Computed values

Q: What does r2SCAN give for orthorhombic PdSnSe2 [Pmn2_1] (remark: metallic, and in good metals electrons carry most of the heat)?
A: The bulk/shear modulus ratio is 2.51, the speed of sound (longitudinal) is 4.04 km s⁻¹, the transverse acoustic velocity is 2.06 km s⁻¹, the vm is 2.31 km s⁻¹, the Debye characteristic temperature is 245 K and the theoretical minimum κL is 0.58 W/m-K.

Task: estimate the r2SCAN result for Cd4Be3Si3O12S [P-43n].
Answer: bulk/shear modulus ratio 2.77, speed of sound (longitudinal) 6.52 km s⁻¹, transverse acoustic velocity 3.22 km s⁻¹, vm 3.61 km s⁻¹, Debye characteristic temperature 455 K and theoretical minimum κL 1.3 W/m-K

Task: estimate the r2SCAN+U result for CrV(PO4)2F2 [P-1].
Answer: bulk/shear modulus ratio 1.47, speed of sound (longitudinal) 6.17 km s⁻¹, transverse acoustic velocity 3.68 km s⁻¹, vm 4.07 km s⁻¹, Debye characteristic temperature 535 K and theoretical minimum κL 1.5 W/m-K

Task: estimate the r2SCAN+rVV10 result for triclinic C15H16N2 [P-1].
Answer: bulk/shear modulus ratio 2.33, speed of sound (longitudinal) 3.80 km s⁻¹, transverse acoustic velocity 1.98 km s⁻¹, vm 2.22 km s⁻¹, Debye characteristic temperature 320 K and theoretical minimum κL 1.0 W/m-K

Q: What does r2SCAN give for triclinic AsSO5 [P-1]?
A: The bulk/shear modulus ratio is 1.95, the speed of sound (longitudinal) is 5.10 km s⁻¹, the transverse acoustic velocity is 2.81 km s⁻¹, the vm is 3.14 km s⁻¹, the Debye characteristic temperature is 405 K and the theoretical minimum κL is 1.1 W/m-K.

Task: estimate the r2SCAN result for monoclinic NbFePt4 [C2/m] (remark: metallic, and in good metals electrons carry most of the heat).
Answer: bulk/shear modulus ratio 2.66, speed of sound (longitudinal) 4.66 km s⁻¹, transverse acoustic velocity 2.33 km s⁻¹, vm 2.62 km s⁻¹, Debye characteristic temperature 315 K and theoretical minimum κL 0.85 W/m-K

Task: estimate the r2SCAN result for tetragonal Mg4Ag3Ga [P4/mmm] (remark: metallic, and in good metals electrons carry most of the heat).
Answer: bulk/shear modulus ratio 2.49, speed of sound (longitudinal) 4.26 km s⁻¹, transverse acoustic velocity 2.18 km s⁻¹, vm 2.44 km s⁻¹, Debye characteristic temperature 276 K and theoretical minimum κL 0.69 W/m-K

Q: What does r2SCAN give for tetragonal YFeRuP2 [I-4m2] (remark: metallic, and in good metals electrons carry most of the heat)?
A: The bulk/shear modulus ratio is 1.48, the speed of sound (longitudinal) is 6.64 km s⁻¹, the transverse acoustic velocity is 3.96 km s⁻¹, the vm is 4.38 km s⁻¹, the Debye characteristic temperature is 533 K and the theoretical minimum κL is 1.3 W/m-K.